Calculated properties

Q: What does derived from G₀W₀@r²SCAN give for LiZnN (space group P63mc) (start: r²SCAN)?
A: The calculated absolute deviation of the G₀W₀ quasiparticle gap from 1.7 eV is 0.29 eV.

Q: What does derived from G₀W₀@r²SCAN give for AgGaSe2 (space group P-4m2) (start: r²SCAN)?
A: The calculated absolute deviation of the G₀W₀ quasiparticle gap from 1.7 eV is 0.66 eV.